{"compound": "MoIr2Al8", "space_group": "Immm", "method": "DFT-r2SCAN", "elastic constant (C11) [GPa]": 325, "elastic constant (C12) [GPa]": 80.9, "elastic constant (C13) [GPa]": 113, "elastic constant (C22) [GPa]": 261, "elastic constant (C23) [GPa]": 97.4, "elastic constant (C33) [GPa]": 281}
{"compound": "C10H9ClO2", "space_group": "P-1", "method": "r²SCAN+rVV10", "elastic constant (C44) [GPa]": 4.7, "elastic constant (C55) [GPa]": 5.9, "elastic constant (C66) [GPa]": 14.8, "elastic constant (C14) [GPa]": -6.1, "elastic constant (C15) [GPa]": 8.0, "elastic constant (C16) [GPa]": -17.0}